AcInBi2 (P4/mmm) was studied in r²SCAN+rVV10, where its nearest neighbours (Ac–Bi) equals 3.50 Å and its nearest neighbours (In–Bi) equals 3.50 Å.

Within DFT (r2SCAN), CsCuCl2 (R-3m) (remark: doubtful: two programs disagree under PBEsol) is found to have a volume of 46.5 Å³ per atom.

Within r²SCAN+U, V4La11O26 (P-1) is found to have a mean Bader charge (La) of 2.17 e, a mean Bader charge (V) of 2.21 e and a mean Bader charge (O) of -1.26 e.

Rb4Ba3BiC4O12SeF3 (Pmm2) was studied in hybrid DFT (HSE06), where its computed band gap equals 1.51 eV.